Simulation summary

GGA-PBEsol predicts that NbCr6Ge6 (space group P6/mmm) has a unit cell volume of 173.7 Å³ and a number of atoms in the cell of 13.

PET-OMAD-S+D3(BJ) (machine-learned potential) gives WO2 (space group No. 160) a cell volume (hexagonal axes) of 101.6 Å³ and a number of formula units Z of 3.

PET-OMat-S (machine-learned potential) predicts that Mg3La3TlGa2 (space group P-6) has a unit-cell volume (9 atoms) of 241.5 Å³.

r²SCAN predicts that TaNi2Os (space group Pmmn) has a volume of the conventional unit cell of 104.3 Å³, a number of atoms in the cell of 8 and a volume per atom of 13.04 Å³.

r2SCAN+U predicts that PbNiO3 (space group No. 148) has a unit cell volume (hexagonal axes) of 360.3 Å³ and a number of atoms in the cell of 30.

SevenNet-0 (machine-learned potential) predicts that TiIrO4 (space group No. 65) has a unit cell volume (12 atoms) of 131.5 Å³.

r²SCAN gives MgZrPtCu (space group F-43m) a cell volume V (Z = 4) of 267.4 Å³.

GGA-PBEsol gives VTaGe2 (space group Pmm2) a conventional cell volume (4 atoms) of 61.18 Å³.

r²SCAN predicts that Ti5O7 (space group No. 12) has a unit cell volume (24 atoms) of 243.1 Å³.

r²SCAN gives TiW4C5 (space group No. 166) a unit cell volume (hexagonal axes) of 927.0 Å³ and a number of formula units Z of 9.

r²SCAN gives Na9LuSi4S12 (space group No. 5) a volume of the conventional unit cell (Z = 2) of 1102 Å³.

revPBE gives ordered Sn0.5Ge0.5S (space group No. 8) a volume of the unit cell of 195.6 Å³ and a number of atoms in the cell of 8.

r2SCAN+U predicts that Na4NiPoO6 (space group No. 2) has a volume of the unit cell of 286.3 Å³ and a number of atoms in the cell of 24.

GGA-PBEsol gives delafossite AgInO2 a unit-cell volume (hexagonal axes, 12 atoms) of 175.9 Å³.

GGA-PBEsol gives Y6ScAlN8 (space group No. 12) a unit cell volume of 422.2 Å³, a number of formula units Z of 2 and a volume per atom of 13.19 Å³.

GGA-PBE gives Pd4Ni3Cu6Ga (space group No. 146) a cell volume V (hexagonal axes, 42 atoms) of 546.8 Å³ and a volume per atom of 13.02 Å³.